Calculated properties

DFT (r2SCAN) predicts that a B atom occupying a C lattice site neighboring a F atom occupying a C lattice site in 4H-silicon carbide has a transition level above valence band (+2/0) of 1.06 eV.
r²SCAN with HSE06 band edges gives a N atom occupying an O lattice site in CaIrO3-type magnesium metagermanate (8f site at (0, 0.37, 0.56)) a transition level above valence band (+3/+2) of 0.22 eV, a transition level below conduction band (+3/+2) of 4.51 eV, a transition level above valence band (+2/+1) of 1.17 eV, a transition level below conduction band (+2/+1) of 3.56 eV, a transition level above valence band (+1/0) of 1.73 eV and a transition level below conduction band (+1/0) of 3.00 eV.
DD-RSH-CAM predicts that a vacancy on the Se sublattice in ZnIn₂Se₂S₂ (space group P1, No. 1) (1a (0.92, 0.86, 0.27)) has a transition level above valence band (+2/0) of 1.02 eV and a transition level below conduction band (+2/0) of 1.60 eV.
hybrid DFT (HSE06) gives B on Ti's site in rutile TiO2 (space group P42/mnm) (remark: further charges may be stable) a transition level above valence band (+3/-1) of 0.96 eV and a transition level below conduction band (+3/-1) of 2.44 eV.
hybrid DFT (HSE06) predicts that interstitial S in Sr4Se3S (space group P4/mmm) has a transition level above valence band (+1/0) of 0.06 eV, a transition level below conduction band (+1/0) of 3.04 eV, a transition level above valence band (0/-2) of 2.92 eV and a transition level below conduction band (0/-2) of 0.18 eV.
hybrid DFT (HSE06) predicts that a Cl atom occupying an O lattice site in barium tungstate-II (at (0.14, 0.75, 0.71) on a 4e lattice site) has a transition level above valence band (+1/0) of 3.73 eV and a transition level below conduction band (+1/0) of 1.41 eV.
DFT (r2SCAN) gives an interstitial H atom in Al₂HfO₅ glass (site average) (remark: the same calculation in HSE06 failed its lab check; a learned potential made the glass) a transition level above valence band (+1/0) of 4.32 eV, a transition level above valence band (0/-1) of 1.82 eV and a transition level above valence band (+1/-1) of 3.07 eV.
hybrid DFT (HSE06) gives a vacancy on the Sc sublattice in Sc₂TeSe₂ (space group Immm, No. 71) a transition level above valence band (+1/-3) of 0.39 eV and a transition level below conduction band (+1/-3) of 0.95 eV.
r²SCAN+rVV10 with HSE06 band edges predicts that a Mn atom occupying a Mg lattice site in ordered MgTe₀.₂₅Se₀.₇₅ (space group R3m, No. 160) (3a (0, 0, 0)) has a transition level above valence band (+1/0) of 0.14 eV and a transition level below conduction band (+1/0) of 2.32 eV.
r²SCAN with HSE06 band edges predicts that a vacancy on the Cu sublattice in Sr₂CuO₂Br (space group R3̄m, No. 166) has a transition level above valence band (0/-1) of 1.25 eV and a transition level below conduction band (0/-1) of 2.93 eV.
DFT (r2SCAN) predicts that F on O's site next to Mg on Al's site in θ-Al2O3 (space group C2/m) has a transition level above valence band (0/-2) of 5.64 eV.
hybrid DFT (HSE06) gives a Cl atom occupying a S lattice site in AgAlP₂S₆ (space group Fdd2, No. 43) (site multiplicity 16, Wyckoff letter b, coordinates 0.03, 0.27, 0.66) a transition level above valence band (+1/-1) of 1.56 eV and a transition level below conduction band (+1/-1) of 1.60 eV.
DD-RSH-CAM predicts that Sn on In's site in Ca3InP3 (space group Pnma) (remark: further charges may be stable) has a transition level above valence band (+1/-1) of 1.46 eV and a transition level below conduction band (+1/-1) of 0.36 eV.
hybrid DFT (HSE06) gives Cl on O's site in Ra2In2O5 (space group Ima2) (site 8c at 0.14 0.05 0.48) a transition level above valence band (+1/0) of 1.87 eV and a transition level below conduction band (+1/0) of 0.01 eV.
hybrid DFT (HSE06) gives a C atom occupying an O lattice site neighboring a Hf atom occupying an In lattice site in bixbyite indium oxide (space group Ia3̄, No. 206) (remark: at or just beyond a band edge in HSE06) a transition level above valence band (0/-1) of 2.81 eV and a transition level below conduction band (0/-1) of -0.21 eV.
DD-RSH-CAM gives a vacancy on the Te sublattice in ordered GeTe₀.₈S₀.₂ (space group Imm2, No. 44) (4d site at (0, 0.1, 0.13)) (remark: further charges may be stable) a transition level above valence band (0/-1) of 0.00 eV, a transition level below conduction band (0/-1) of 0.37 eV, a transition level above valence band (-1/-2) of 0.00 eV and a transition level below conduction band (-1/-2) of 0.37 eV.